Simulation summary

When Ca2CdO3 (I4/mmm) is calculated with r²SCAN+rVV10, the magnetic moment per formula unit is 0.00 μB.
We ran DFT (r2SCAN) on rhombohedral Ba2Hg2As (No. 166) and found that its net moment is 0.00 μB/formula unit.
We ran LAK on L12 ScRh3 and found that its magnetic moment per formula unit is 0.00 μB.
We ran DFT (LDA) on tetragonal CrFe2Rh (No. 139) (remark: doubtful) and found that its magnetic moment is 1.19 μB/formula unit.
We ran DFT (r2SCAN) on monoclinic silicon dioxide (SiO2) (No. 9) and found that its net magnetic moment is 0.00 μB/formula unit.
We ran r²SCAN+rVV10 on Ga3Bi5 (P21/m) and found that its total magnetic moment per formula unit is 0.00 μB.
When tetragonal Be3FeCoZn3 (No. 115) is calculated with DFT (LDA) (remark: another spin order may be lower), the total spin moment is 1.65 μB/formula unit.
When tetragonal LiZr3P4 (No. 139) is calculated with DFT-PBEsol, the magnetic moment is 0.00 μB/formula unit.